Calculated properties

r2SCAN run on hexagonal silver chloride (P6₃/mmc) finished: conventional cell volume = 171.4 Å³, number of atoms in the cell = 8
LDA run on orthorhombic barium magnesium fluoride (Cmc2₁) finished: conventional cell volume (24 atoms) = 326.9 Å³
PET-OMAD-S (machine-learned potential) run on Cs2Li2MgZnS4 (C222) finished: conventional cell volume = 461.3 Å³, number of formula units Z = 2
r2SCAN run on orthorhombic Th₂HgMgN₄ (Pmm2) finished: conventional cell volume = 130.6 Å³, number of formula units Z = 1